Computed values

We ran PET-MAD-S 1.6 (machine-learned potential) on monoclinic Na3ScF6 and found that its volume of the unit cell (Z = 2) is 257.1 Å³. We ran r²SCAN on Al1 Pt5 Zr1 in P4/mmm and found that its volume of the unit cell (Z = 1) is 113.7 Å³. We ran PET-OMAD-S+D3(BJ) (machine-learned potential) on Al2 Ca2 Te5 in P-3m1 and found that its volume of the unit cell (9 atoms) is 273.7 Å³. We ran optB88-vdW on B1 P1 in P63/mmc and found that its volume of the unit cell is 65.00 Å³, its number of formula units Z is 2 and its volume per atom is 16.25 Å³. When Ge2 Y1 in I41/amd is calculated with GGA-PBEsol, the volume of the unit cell (Z = 4) is 253.0 Å³. When Te8 V9 in P1 is calculated with r²SCAN+rVV10, the volume of the unit cell is 384.0 Å³, the number of atoms in the cell is 17 and the volume per atom is 22.59 Å³. We ran PET-MAD-S 1.6 (machine-learned potential) on MgScAg2 in P4/mmm and found that its volume of the unit cell is 77.25 Å³ and its number of atoms in the cell is 4. We ran PET-OMAD-S (machine-learned potential) on Cd1 Pb2 S2 Se1 in P-3m1 and found that its volume of the unit cell (Z = 1) is 146.2 Å³. We ran rVV10 on rhombohedral BiI3 in R-3 and found that its volume of the unit cell (hexagonal axes) is 1032 Å³ and its number of atoms in the cell is 24. We ran PET-OMAD-S (machine-learned potential) on Pb3Sn2S4Se in I4mm and found that its volume of the unit cell (20 atoms) is 508.4 Å³. We ran HSE06 on Sr6AsN in C2/m and found that its volume of the unit cell is 642.8 Å³ and its number of atoms in the cell is 16. When Fe1 Li4 Sb2 in Pma2 is calculated with r²SCAN, the volume of the unit cell is 266.3 Å³ and the number of formula units Z is 2. When Cd1 In4 P4 Se1 in R3m is calculated with r²SCAN+rVV10, the volume of the unit cell (hexagonal axes, 30 atoms) is 780.3 Å³. We ran r²SCAN on C1 Hf6 N2 in P-31m and found that its volume of the unit cell is 141.9 Å³ and its number of atoms in the cell is 9. We ran r²SCAN on gamma-CuCl and found that its volume of the unit cell is 153.8 Å³ and its number of atoms in the cell is 8. When 1T-HfSe2 in P-3m1 is calculated with rVV10, the volume of the unit cell is 77.30 Å³, the number of atoms in the cell is 3 and the volume per atom is 25.77 Å³. We ran MACE-MPA-0 (machine-learned potential) on BeZnPb2As4 in I-4 and found that its volume of the unit cell is 404.3 Å³ and its number of atoms in the cell is 16. We ran r²SCAN+rVV10 on Ag1 Cu1 Hf1 Ni1 in Pmmm and found that its volume of the unit cell (Z = 1) is 59.26 Å³ and its volume per atom is 14.81 Å³. We ran r²SCAN+U on Cs3 Ni1 O3 in P-1 and found that its volume of the unit cell (14 atoms) is 339.5 Å³. When Mo1 Re1 S2 Se2 in Cm is calculated with PBE+D3(BJ), the volume of the unit cell is 219.2 Å³ and the number of formula units Z is 2. We ran r²SCAN on Cu2 Sc1 Zn10 in Fmmm and found that its volume of the unit cell (52 atoms) is 740.5 Å³ and its volume per atom is 14.24 Å³. We ran CHGNet 0.3.0 (machine-learned potential) on Au1 Ca2 Pt1 in Amm2 and found that its volume of the unit cell is 196.9 Å³, its number of atoms in the cell is 8 and its volume per atom is 24.61 Å³. We ran GGA-PBEsol on CoPd3Zn4 in P4/mmm and found that its volume of the unit cell (8 atoms) is 104.8 Å³. We ran r²SCAN on Cu1 Pt1 Ti1 in P4/nmm and found that its volume of the unit cell (Z = 2) is 87.27 Å³. We ran PET-OMAD-S (machine-learned potential) on ordered Ga0.5Al0.5As in Pmc21 and found that its volume of the unit cell (8 atoms) is 182.6 Å³. We ran GGA-PBEsol on TaVO5 in P2/m and found that its volume of the unit cell (Z = 2) is 175.4 Å³. When ordered Ta0.5Nb0.5N in P-6m2 is calculated with PET-OMat-S (machine-learned potential), the volume of the unit cell is 43.35 Å³ and the number of atoms in the cell is 4. We ran r²SCAN+rVV10 on C1 La2 Sn3 Th3 in P63/mcm and found that its volume of the unit cell is 506.7 Å³ and its number of formula units Z is 2. We ran r²SCAN+rVV10 on I1 La1 Sn1 in P-3m1 and found that its volume of the unit cell is 222.6 Å³ and its number of atoms in the cell is 6. When Ca8 Y1 in I4/mmm is calculated with r²SCAN, the volume of the unit cell (18 atoms) is 751.7 Å³. When ZrSnTaSe4Te2 in Cm is calculated with PET-OMAD-S (machine-learned potential), the volume of the unit cell is 477.5 Å³, the number of formula units Z is 2 and the volume per atom is 26.53 Å³. We ran r²SCAN on MgSbSe2I in C2/m and found that its volume of the unit cell (20 atoms) is 568.2 Å³.